Q: What does r2SCAN+D3(BJ) give for TaS2 [P-6m2]?
A: The volume of the conventional unit cell (12 atoms) is 232.5 Å³.